C21H16NOP (space group P-1) by r2SCAN+rVV10 => mean Bader charge on carbon atoms -0.03 e, mean Bader charge on hydrogen atoms 0.09 e, mean Bader charge on phosphorus atoms 1.68 e, mean Bader charge on oxygen atoms -1.25 e, mean Bader charge on nitrogen atoms -1.37 e
monoclinic Ti₄Cu₃Ga₂ (space group C2/m, No. 12) by DFT (r2SCAN) => mean Bader charge on titanium atoms 1.07 e, mean Bader charge on copper atoms -0.87 e, mean Bader charge on gallium atoms -0.84 e
monoclinic BiCrI₆ (space group C2, No. 5) by r2SCAN+U+rVV10 => mean Bader charge on bismuth atoms 1.18 e, mean Bader charge on chromium atoms 1.26 e, mean Bader charge on iodine atoms -0.41 e
Mg3Rh3CuGa2 (space group P-62m) by DFT (r2SCAN) => mean Bader charge on magnesium atoms 1.59 e, mean Bader charge on rhodium atoms -1.21 e, mean Bader charge on copper atoms -1.12 e, mean Bader charge on gallium atoms 0.00 e
rhombohedral BaCaPdZn (space group R3m, No. 160) by r2SCAN+rVV10 => mean Bader charge on barium atoms 0.94 e, mean Bader charge on calcium atoms 0.91 e, mean Bader charge on palladium atoms -1.47 e, mean Bader charge on zinc atoms -0.38 e
tetragonal RhPd₂In₃ (space group P4/mmm, No. 123) by DFT (r2SCAN) => mean Bader charge on rhodium atoms -0.70 e, mean Bader charge on palladium atoms -0.61 e, mean Bader charge on indium atoms 0.64 e
triclinic C₁₆H₁₂O₃ (space group P1̄, No. 2) by r2SCAN+rVV10 => mean Bader charge on carbon atoms 0.17 e, mean Bader charge on hydrogen atoms 0.07 e, mean Bader charge on oxygen atoms -1.15 e
monoclinic InAl₂SnSe₆ (space group C2/c, No. 15) by r2SCAN+rVV10 => mean Bader charge on indium atoms 1.27 e, mean Bader charge on aluminum atoms 2.23 e, mean Bader charge on tin atoms 1.17 e, mean Bader charge on selenium atoms -1.15 e